First-principles data

Formula  Space group  Theory  Unit cell volume (24 atoms) [Å³]  Volume per atom [Å³]
tin dioxide (SnO2)  Fd-3m  PBEsol+U  691.4  28.81